Computed values

Crystal	Space group	Functional	Result
rhombohedral Mg₄BeSSe₄	R3m, #160	PBEsol	unit cell volume (hexagonal axes) 704.6 Å³; number of atoms in the cell 30
Mg2SnTiO6	Pmm2	r2SCAN	unit cell volume (10 atoms) 131.4 Å³
tetragonal TiPd₂Zn intermetallic	I4/mmm, #139	optPBE-vdW	unit cell volume (8 atoms) 120.4 Å³
rhombohedral Li₇NbO₆ (lithium niobium oxide)	R3, #146	HSE06	unit cell volume (hexagonal axes) 382.2 Å³; number of formula units Z 3